Compound & Symmetry & Theory & Cell volume V [Å³] & Number of formula units Z & Volume per atom [Å³] \\
\hline
Li3BrI2 & Imm2 & PET-OMat-S (machine-learned potential) & 367.1 & 2 & 30.59 \\